First-principles data

Si<sub>0.40625</sub>Ge<sub>0.5</sub>Sn<sub>0.09375</sub>/Ge interface, coherently strained to (001)-oriented Ge by HSE06+SOC -> calculated bandgap of the second layer 0.716 eV